Calculated properties

We ran r²SCAN on Ce6Mg23As (space group Fm-3m, #225) and found that its interband ε2 (0.5 eV) is 89, its interband ε2 (0.75 eV) is 76, its interband ε2 (1 eV) is 50, its interband ε2 (1.25 eV) is 36, its interband ε2 (1.5 eV) is 28 and its interband ε2 (2 eV) is 17.